DFT results

- monoclinic Y4PdGa (C2/c, no. 15): r2SCAN nearest-neighbour bond length d(Y–Pd) 2.81 angstrom, nearest-neighbour bond length d(Y–Ga) 3.00 angstrom
- Ca3Cu2Zn2As4 (P-3m1): r2SCAN average phonon frequency of the Ca atoms 168 1/cm, average phonon frequency of the Cu atoms 143 1/cm, average phonon frequency of the Zn atoms 132 1/cm, average phonon frequency of the As atoms 158 1/cm
- orthorhombic Sc5HfPt6 (Immm, no. 71): r2SCAN DOS at E_F with SOC 0.61 per eV per atom, cohesive energy E_c including the spin-orbit interaction 5.98 eV/atom
- tetragonal Co2AgCu3 (P4/mmm, no. 123), same cell size and shape as Pt2AgCu3: PBEsol+DMFT max. long-lived d moment (PM state) 1.669 μ_B, largest equal-time local magnetic moment of any d shell 1.868 μ_B